| compound | symmetry | method | result |
|---|---|---|---|
| HfCr₂ | Fd-3m | PBEsol | unit cell volume (Z = 8) 343.8 Å³; volume per atom 14.33 Å³ |
| Pb₆HgZnTe₈ | P2/m | optB88-vdW | unit-cell volume (16 atoms) 571.8 Å³; volume per atom 35.74 Å³ |
| InGa3As2SbP | Pm | PET-MAD-S 1.6 (machine-learned potential) | volume of the conventional unit cell 200.5 Å³; number of formula units Z 1; volume per atom 25.06 Å³ |
| WMoRu6 | P-6m2 | PBEsol | volume of the unit cell (8 atoms) 110.6 Å³ |